{"compound": "CaTi₂O₅", "space_group": "No. 55", "system": "missing Ca atom (VCa), in the growth that favours it most", "method": "r2SCAN with HSE06 band edges", "remark": "further charges may be stable", "charge-state +1 formation energy (E_F at the VB maximum) [eV]": 2.41, "charge-state 0 formation energy (E_F at the VB maximum) [eV]": 3.74, "charge-state -2 formation energy (E_F at the VB maximum) [eV]": 6.52}
{"compound": "Y₂NiRh", "space_group": "No. 11", "method": "DFT-r2SCAN", "imaginary part of the interband dielectric function at 3 eV": 13, "imaginary part of the interband dielectric function at 5 eV": 5.2}